| crystal | symmetry | case | functional | remark | result |
|---|---|---|---|---|---|
| tetragonal Zn5PdIr | P4/mmm | - | r²SCAN | - | volume 15 Å^3/atom |
| Pt3In0.75Zr0.25 | Pm-3m | chemically disordered alloy | r²SCAN | - | E_mix -22.9 meV per atom; Ω (regular solution model) -0.488 eV per shared site; density 17.79 g/cc; relative excess volume V^E/V_Vegard 0.0 % |
| orthorhombic EuKPS4 | Pnma | - | HSE06 | - | theoretical E_gap 2.2 eV |
| monoclinic CaBaGeS4 | P2_1/m | hole transport | r²SCAN with spin–orbit coupling | - | Seebeck coefficient α for a doping density of 1e+18/cm³ at 600 K 659 uV/K; Seebeck coefficient α for a doping density of 1e+19/cm³ at 600 K 461 uV/K; Seebeck coefficient α for a doping density of 1e+20/cm³ at 600 K 266 uV/K; Seebeck coefficient α for a doping density of 1e+21/cm³ at 600 K 85 uV/K |
| I4_122 CdAs2(100) on top of F-43m GaAs(111)B | - | - | r²SCAN+rVV10 with HSE06 band edges | - | Ev(CdAs2) - Ev(GaAs) -0.385 eV; Ec(CdAs2) - Ec(GaAs) -0.781 eV |
| orthorhombic Pt2MgCa2 | Immm | - | PBEsol with spin–orbit coupling | - | electrical resistivity along the a axis at room temperature 9.4 μΩ cm; ρb(300 K) 12 μΩ cm; ρ (I ∥ c) at room temperature 14 μΩ cm |
| rhombohedral Pt2Ti2GeC | R3m | - | r²SCAN | - | ΔEf -0.2 eV/atom |
| AgZnVO4 | I-4 | V on Zn's site | r²SCAN with HSE06 band edges | further charges may be stable | zero-phonon line for electron capture in charge state +2 2.28 eV; reorganisation energy λ for electron capture by a centre of charge +2 0.66 eV; mean phonon energy Eph for capture of an electron by the +2 charge state 73 meV; lower limit on the Huang–Rhys factor for electron capture by a center of charge +2 9.0; peak emission energy Eem for electron capture at charge +2 (if radiative) 1.62 eV |
| orthorhombic AuAg2Ca | Cmcm | - | r²SCAN | - | worst-axis resistivity scaling figure of merit ρ0 × λ 27.3 ×10⁻¹⁶ Ω m² |
| PtSSe on Mo0.75W0.25Se2 | - | - | r²SCAN+rVV10 | - | binding energy Eb 15.97 meV/Å²; d_int 3.532 angstrom; interlayer dipole step 0.034 eV |
| rhombohedral Mn2Ti3WP6O24 | R3 | - | HSE06 | - | theoretical E_gap 1.1 eV |
| monoclinic LaSiP3 | P2_1/c | hole transport | r²SCAN with spin–orbit coupling | The undoped crystal's own electrons and holes change the coefficient by 10 μV/K or more up to 10¹⁸ per cm³ at 900 K, and the second set's often at heavier doping and lower temperature too. Those values hang on the gap, and on giving electrons and holes the same relaxation time. r2SCAN usually makes a gap too narrow. HSE06 gives these bands a gap of 1.27 eV | Seebeck coefficient α for a doping density of 1e+18/cm³ at 600 K 693 uV/K; Seebeck coefficient α for a doping density of 1e+19/cm³ at 600 K 495 uV/K; Seebeck coefficient α for a doping density of 1e+20/cm³ at 600 K 297 uV/K; Seebeck coefficient α for a doping density of 1e+21/cm³ at 600 K 105 uV/K |